{"compound": "LuMnO3", "space_group": "P63cm", "method": "optB86b-vdW", "cell volume V [Å³]": 356.1, "number of atoms in the cell": 30}
{"compound": "Gd5Pb3", "space_group": "P63/mcm", "method": "r2SCAN+rVV10", "cell volume V [Å³]": 480.5, "number of atoms in the cell": 16, "volume per atom [Å³]": 30.03}
{"compound": "Zn2HgCdTe4", "space_group": "I-4, #82", "method": "DFT-LDA", "cell volume V [Å³]": 485.1, "number of atoms in the cell": 16}
{"compound": "PtRhIr2", "space_group": "I4/mmm, #139", "method": "DFT (PBEsol)", "cell volume V (Z = 2) [Å³]": 113.1}
{"compound": "MgGeP2 (magnesium germanium phosphide)", "space_group": "R-3m, #166", "method": "SevenNet-l3i5 (machine-learned potential)", "cell volume V (hexagonal axes) [Å³]": 211.7, "number of formula units Z": 3}
{"compound": "In4HgTe3", "space_group": "P-43m, #215", "method": "HSEsol", "cell volume V [Å³]": 295.2, "number of atoms in the cell": 8}
{"compound": "ScHf3N4", "space_group": "Pm-3m, #221", "method": "DFT (PBEsol)", "cell volume V [Å³]": 90.64, "number of formula units Z": 1}
{"compound": "ZnPo", "space_group": "Fm-3m", "method": "DFT (PBEsol)", "cell volume V [Å³]": 199.2, "number of atoms in the cell": 8, "volume per atom [Å³]": 24.90}